With r2SCAN, we obtain for Pb2RhF7 (P21/c, #14) a shear modulus of 19.0 GPa, an elastic modulus (E) of 51.4 GPa, a lateral contraction ratio ν of 0.35, a ρ of 7.40 g/cm^3, a modulus of hydrostatic compression of 57.8 GPa and an elastic anisotropy (universal index) of 0.98.

Calculations on Y2FePtC (P4/mmm, #123) with r2SCAN yield an interband contribution to ε2 at 3 eV of 11 and an interband contribution to ε2 at 5 eV of 6.3.

With r2SCAN, we obtain for ScMgIn (P-62m) a CIELAB lightness of 81, a CIELAB a* of 2, a b* of 4 and a C* of 4.

Calculations on Ba2Mg4AgIn3 (P-4m2, #115) with r2SCAN yield an unscreened plasma energy of the conduction electrons of 3.64 eV, a minimum unscreened plasma energy over polarizations of 2.55 eV, an energy of the lowest plasmon mode of 9.92 eV, a negative of the ratio of the real to the imaginary part of the permittivity at 633 nm of 0.45, a fraction of incident sunlight absorbed by an opaque specimen of 39 % and a visible light transmission (VLT) through a 10 nm film of 38 %.

Calculations on YPt4Au (F-43m, #216) with r2SCAN yield an elastic constant C11 of 275 GPa, an elastic constant C12 of 152 GPa and an elastic constant C44 of 90.5 GPa.

Calculations on CuTi2O2(PO4)2 (P21/c) with r2SCAN+U yield an absolute value of the nuclear quadrupole coupling constant of titanium of 22.2 MHz, a highest pure quadrupole resonance frequency of titanium of 4.39 MHz, a principal EFG component Vzz at the P site of -0.58 ×10²¹ V/m² and an electric field gradient asymmetry η at the phosphorus nucleus of 0.41.

Calculations on amorphous 43.9Ta2O5-56.1ZrO2 (mol%) with r2SCAN+rVV10 (remark: a learned potential made the glass) yield a harmonic cV at 100 K of 0.141 J/g·K, a harmonic cV at 150 K of 0.210 J/g·K, a harmonic cV at 200 K of 0.265 J/g·K, a harmonic cV at 250 K of 0.305 J/g·K, a harmonic cV at 300 K of 0.335 J/g·K and a harmonic cV at 400 K of 0.375 J/g·K.

With PBEsol+D3(BJ), we obtain for orthorhombic CuGeO3 (Pmma) (remark: not the ground state) a largest on-site spin moment of 0.554 Bohr magnetons.

With HSE06+D3, we obtain for nitrogen (P42/mnm, #136) a lowest Γ-point phonon frequency excluding acoustic modes (imaginary reported as negative) of 30.13 1/cm.

With r2SCAN, we obtain for Ir8Zn (I4/mmm, #139) an E_f of 0.03 eV/atom.

With r2SCAN, we obtain for Sc3SiC (Cmcm, #63) a principal EFG component Vzz at the Si site of 4.33 ×10²¹ V/m², an electric field gradient asymmetry η at the silicon nucleus of 0.22, a principal EFG component Vzz at the C site of 0.25 ×10²¹ V/m² and an electric field gradient asymmetry η at the carbon nucleus of 0.08.

Calculations on NbV2B (Cmcm, #63) with r2SCAN yield a N(EF) of 0.68 per eV per atom.

With HSE06, we obtain for a (100) slab of UIr2Si2 (P4/nmm, #129) (t_film = 4.1 Å) (remark: not the ground state; doubtful: it includes the strain energy of another functional's geometry) a specific surface energy of 1.96 J m⁻².

Calculations on Pb3SnTe4 (P4/mmm, #123) with HSE06 (remark: without spin-orbit coupling) yield a calculated band gap of 0.65 eV.

With v2-sregTM, we obtain for CoGaSn (F-43m, #216) a N(E) within ~0.4 eV of EF of 0.700 states/eV per atom.

With EAM (force field), we obtain for FeCo2PtNi4 (Pmmm) a bulk modulus K of 182 GPa.

Calculations on InSnVBr6 (P312) with r2SCAN+U+rVV10 yield a distance to the convex hull of 118 meV per atom, a ρ of 4.36 g/cm^3 and an energy of formation including the spin-orbit interaction of -0.864 eV/atom.

Calculations on the InSe/SnS vdW heterojunction with r2SCAN+rVV10 with HSE06 band edges (remark: this method failed a lab check: barrier for holes) yield a ΔEv (SnS relative to InSe) of 1.33 eV.

With r2SCAN, we obtain for Ca3NbN3 (Cmcm) (at 600 K) a wavenumber below which modes carry 50% of the heat in a polycrystal with 100 nm grains of 89 1/cm and a wavenumber below which modes carry 90% of the heat in a polycrystal with 100 nm grains of 273 1/cm.

Calculations on a nearest-neighbor Vac_Y–Ca_Y pair in bixbyite yttrium oxide with r2SCAN (remark: the host may rearrange around Ca_Y–v_Y(-1)) yield an Eb (Ca_Y[-] + Vac_Y[0] -> (Ca_Y-Vac_Y)[-], isolated defects minus complex) of 0.33 eV.

With r2SCAN, we obtain for MnNi3Cu4 (C2/m) a magnetic moment of 0.00 Bohr magnetons per atom.

With r2SCAN, we obtain for B6C (R-3m, #166) a ρ × λ (worst axis) of 77.4 ×10⁻¹⁶ Ω m².

Calculations on MgZrSn (P4/nmm) with r2SCAN yield a principal EFG component Vzz at the Mg site of -0.51 ×10²¹ V/m², an electric field gradient asymmetry η at the magnesium nucleus of 0.00, an absolute value of the nuclear quadrupole coupling constant of magnesium of 2.48 MHz, a highest pure quadrupole resonance frequency of magnesium of 0.743 MHz, a principal EFG component Vzz at the Zr site of -1.01 ×10²¹ V/m² and an electric field gradient asymmetry η at the zirconium nucleus of 0.00.

Calculations on Gd3Au3Bi4 (I-43d) with HSE06 yield a calculated direct gap Eg^dir of 0.74 eV.